We ran r²SCAN+rVV10 on ordered GeTe<sub>0.5</sub>Se<sub>0.5</sub> (space group Pm, no. 6) and found that its colour CIELAB (L*) is 84, its colour CIELAB (a*) is -2, its colour CIELAB (b*) is 2 and its colour CIELAB (C*) is 3.
When C<sub>21</sub>H<sub>23</sub>NO<sub>5</sub>S (space group P1, no. 1) is calculated with r²SCAN+rVV10, the mean electron mass is 12.00 m_e.
When NaPr<sub>2</sub>OsO<sub>6</sub> (space group P2<sub>1</sub>/c, no. 14) is calculated with r²SCAN and HSE06, the electronic permittivity is 4.40, the ionic permittivity is 11.5, the refractive index is 2.10, the birefringence is 0.067, the reflectance below the gap is 0.126 and the electronic polarisability is 16.8 Å³ per formula unit.
We ran DFT-r2SCAN on Mn<sub>5</sub>Pd<sub>6</sub>Cu (space group Immm, no. 71) and found that its theoretical band gap is 0.00 eV.
When KLiZnP<sub>2</sub>O<sub>7</sub> (space group Pmc2<sub>1</sub>, no. 26) is calculated with DFT-r2SCAN, the quadrupole coupling size (Zn) is 8.31 MHz and the highest NQR line (Zn) is 2.32 MHz.
We ran DFT-r2SCAN on AgMgAsO4 (space group I-4) and found that its field gradient Vzz (As) is -0.50 ×10²¹ V/m², its field gradient's asymmetry (As) is 0.00, its quadrupole coupling size (As) is 3.77 MHz, its highest NQR line (As) is 1.88 MHz, its field gradient Vzz (O) is 11.9 ×10²¹ V/m² and its field gradient's asymmetry (O) is 0.36.
When NbMoRhIr (space group Pmmm, no. 47) is calculated with DFT-r2SCAN, the unscreened plasma energy of free electrons is 7.65 eV, the lowest plasmon is 12.65 eV, the sunlight absorbed by an opaque piece is 34 %, the daylight through a 10 nm film is 11 %, the width of hyperbolic range is 0.00 eV and the mean interband ε2 from 800 to 2500 nm is 25.
We ran r²SCAN+rVV10 with HSE06 band edges on R3m CsGeI3(11-20) on Fd-3m Si(100) and found that its valence offset (film less substrate) is 0.195 eV and its conduction offset (film less substrate) is 0.148 eV.
When Zr<sub>2</sub>Cu<sub>3</sub>Zn (space group P6<sub>3</sub>/mmc, no. 194) is calculated with DFT-r2SCAN, the absorption of a small sphere in water (400 to 700 nm) is 18 μm²/μm³ and the absorption of a small sphere in water (700 to 1350 nm) is 4.3 μm²/μm³.
We ran HSE06 with spin–orbit coupling on electrons in Pb2(C2O4)Cl2 (space group C2/m) and found that its highest power factor over relaxation time (300 K) is 19 ×10¹⁰ W/(m K² s), its highest power factor over relaxation time (600 K) is 29 ×10¹⁰ W/(m K² s) and its highest power factor over relaxation time (900 K) is 30 ×10¹⁰ W/(m K² s).
When MnRh2Ir (space group P4/mmm) is calculated with DFT-r2SCAN, the states at the Fermi level is 0.95 per eV per atom.
We ran GLLB-SC on ordered Hg<sub>0.25</sub>Zn<sub>0.5</sub>Cd<sub>0.25</sub>Te (space group Pm, no. 6) and found that its hole mass (harmonic mean over directions) is 0.155 m_e.